Calculated properties

PET-OMat-S (machine-learned potential) predicts that La2Sc4As2S in Cm has a unit-cell volume of 435.5 Å³ and a number of formula units Z of 2.

DFT (LDA) predicts that tetragonal Pt-Cu compound Pt$_{2}$Cu in I4/mmm has a unit-cell volume of 81.08 Å³ and a number of atoms in the cell of 6.

DFT-PBE predicts that spinel Sn$_{3}$N$_{4}$ has a unit-cell volume (56 atoms) of 764.0 Å³.

DFT-HSE06 predicts that Cu3AgZn2Si2Te8 in C2 has a unit-cell volume of 884.8 Å³ and a number of formula units Z of 2.

r²SCAN+rVV10 gives rhombohedral Ba$_{2}$AuO$_{2}$Br in R-3m a unit-cell volume (hexagonal axes, 18 atoms) of 478.4 Å³.

r²SCAN+rVV10 gives monoclinic C$_{4}$S$_{6}$ in P2$_{1}$/c a unit-cell volume (Z = 2) of 379.6 Å³.

rev-vdW-DF2 gives Si4C3Ge in P3m1 a unit-cell volume of 107.0 Å³ and a number of atoms in the cell of 8.

DFT-PBEsol gives hexagonal cesium copper iodide CsCuI$_{3}$ in P6$_{3}$/mmc a unit-cell volume (10 atoms) of 350.3 Å³.

r²SCAN+SOC predicts that L12 Cu$_{3}$Al has a unit-cell volume (Z = 1) of 48.32 Å³.

DFT-PBEsol gives MnU2O6 in Immm a unit-cell volume of 213.3 Å³ and a number of formula units Z of 2.

DFT-PBEsol gives monoclinic Cd$_{4}$S$_{3}$Te in Pm a unit-cell volume of 214.7 Å³ and a number of formula units Z of 1.

DFT-r2SCAN predicts that monoclinic Cu-Sn compound CuSn in P2$_{1}$/m has a unit-cell volume of 72.66 Å³, a number of atoms in the cell of 4 and a volume per atom of 18.17 Å³.

PBE+U predicts that orthorhombic Eu-Fe-Al compound EuFe$_{6}$Al$_{6}$ in Immm has a unit-cell volume of 374.4 Å³ and a number of formula units Z of 2.

DFT-HSE06 predicts that cubic barium strontium molybdenum oxide Ba$_{2}$SrMoO$_{6}$ in Fm-3m has a unit-cell volume (Z = 4) of 630.4 Å³.

r²SCAN+rVV10 predicts that 2H-MoSe$_{2}$ in P6$_{3}$/mmc has a unit-cell volume (6 atoms) of 125.4 Å³.

MACE-MPA-0 (machine-learned potential) gives monoclinic Sn$_{4}$GeSi$_{4}$C$_{3}$ in Cm (remark: doubtful: it relaxed to a cell whose proportions differ from the given one's by over 8%) a unit-cell volume of 457.9 Å³, a number of formula units Z of 2 and a volume per atom of 19.08 Å³.

PET-OMat-S (machine-learned potential) predicts that orthorhombic tin germanide SnGe in Pmna has a unit-cell volume of 239.4 Å³ and a number of formula units Z of 4.

DFT-HSE06 predicts that monoclinic magnesium lanthanum tantalum oxide Mg$_{2}$LaTaO$_{6}$ in C2/m has a unit-cell volume (20 atoms) of 268.2 Å³ and a volume per atom of 13.41 Å³.

DFT (LDA) gives Li2TaNbO6 in C2/m a unit-cell volume (40 atoms) of 456.3 Å³.

r²SCAN+D3(BJ) gives rhombohedral InB$_{3}$Sb$_{2}$As$_{2}$ in R3m a unit-cell volume (hexagonal axes, 24 atoms) of 457.3 Å³.

DFT-r2SCAN predicts that orthorhombic Y-Pt compound YPt$_{4}$ in Imma has a unit-cell volume (20 atoms) of 342.8 Å³ and a volume per atom of 17.14 Å³.

HSE06+D3(BJ) predicts that orthorhombic C$_{2}$N$_{2}$Se$_{3}$ in Pnma has a unit-cell volume of 579.7 Å³, a number of formula units Z of 4 and a volume per atom of 20.70 Å³.

DFT-PBEsol gives monoclinic WMnO4 in P2/c a unit-cell volume (12 atoms) of 134.7 Å³.

CHGNet 0.3.0 (machine-learned potential) predicts that MoF3 in R-3c has a unit-cell volume (hexagonal axes) of 394.0 Å³, a number of formula units Z of 6 and a volume per atom of 16.42 Å³.